First-principles data

crystal; space group; method; remark; result
4H-Ag; P63/mmc; PET-OMAD-S (machine-learned potential); -; unit cell volume (4 atoms) 66.48 Å³
NbTiC2; P4/mmm; r2SCAN; -; unit cell volume (Z = 1) 42.92 Å³
Ru8HfSc3; R3m; LDA; -; unit cell volume (hexagonal axes, Z = 3) 557.7 Å³
Ta5ZrC6; C2/m; r2SCAN; -; "unit cell volume 272.9 Å³; number of formula units Z 2; volume per atom 11.37 Å³"
Ba4Zn5Al; I4mm; r2SCAN; -; "unit cell volume 647.2 Å³; number of atoms in the cell 20"
YbMnS2; R-3m; r2SCAN; -; "unit cell volume (hexagonal axes, Z = 3) 234.2 Å³; volume per atom 19.52 Å³"
SnMn5Br12; C2/m; r2SCAN+U+rVV10; -; "unit cell volume 1009 Å³; number of formula units Z 2"
Al3Ag4MgCa2; P-4m2; r2SCAN; -; unit cell volume (Z = 1) 213.6 Å³
HfTi2Os3Al6; Imm2; MACE-MPA-0 (machine-learned potential); doubtful: it relaxed to a cell whose proportions differ from the given one's by over 8%; "unit cell volume 365.2 Å³; number of atoms in the cell 24; volume per atom 15.22 Å³"
MgAl2Se2S2; P-4; HSE06; -; "unit cell volume 332.9 Å³; number of formula units Z 2; volume per atom 23.78 Å³"
potassium carbodiimide (K2CN2); C2/m; r2SCAN; -; unit cell volume (Z = 2) 178.8 Å³
Pd3MnLa2P4; P-4m2; r2SCAN; not the ground state; "unit cell volume 181.9 Å³; number of atoms in the cell 10; volume per atom 18.19 Å³"
RuMnVTi; P4mm; PET-OMat-S (machine-learned potential); -; "unit cell volume (4 atoms) 53.12 Å³; volume per atom 13.28 Å³"
VMnO4; Cmmm; r2SCAN; -; "unit cell volume (12 atoms) 114.6 Å³; volume per atom 9.552 Å³"
B2 rubidium chloride; -; vdW-DF-cx; -; "unit cell volume 57.89 Å³; number of formula units Z 1; volume per atom 28.94 Å³"
NbW5Mo2; I4/mmm; r2SCAN; -; "unit cell volume 256.7 Å³; number of atoms in the cell 16; volume per atom 16.05 Å³"